Simulation summary

We ran r2SCAN on CsTa(AsO₄)₂ (space group C2/m, monoclinic) and found that its volume is 18 Å³ per atom.
We ran HSE06 on Cs₄CdIn₂Si₂₀ (space group P4₂/mmc, tetragonal) and found that its volume is 23 Å³ per atom.